{"compound": "tetragonal CoLaGe3", "space_group": "I4mm, #107", "method": "r²SCAN", "avg. Im ε_inter for λ from 800 to 2500 nm": 33}
{"compound": "HgxZn1−xSe (x = 0.3125)/InP heterojunction, (110) orientation, at the in-plane lattice constant of InP", "method": "HSE06 with spin–orbit coupling", "remark": "this method failed a lab check: barrier for electrons", "band offset CBM(InP) − CBM(Hg0.3125Zn0.6875Se) [eV]": 0.326}
{"compound": "AuNpN", "space_group": "P4/nmm", "method": "r²SCAN", "maximum on-site magnetic moment [μB]": 2.63, "spontaneous magnetization [T]": 0.64, "absolute DOS spin polarization at E_F [%]": 89, "lowest energy among non-FM spin configurations, referenced to FM [meV per magnetic atom]": 85}
{"compound": "triclinic IrAgSr2O6", "space_group": "P-1, #2", "method": "r²SCAN", "Ag 4d PDOS per atom integrated over occupied states": 9.4, "DOS-weighted average of E − E_VBM over occupied Ag 4d states [eV]": -3.44, "Ir 5d PDOS per atom integrated over occupied states": 6.0, "DOS-weighted average of E − E_VBM over occupied Ir 5d states [eV]": -5.16, "O 2p PDOS per atom integrated over occupied states": 5.0, "DOS-weighted average of E − E_VBM over occupied O 2p states [eV]": -2.92}